At the GGA-PBEsol level, Ta2Pd4Hg3 in C2/m, monoclinic shows a cell volume per atom of 16.7 Å³/atom.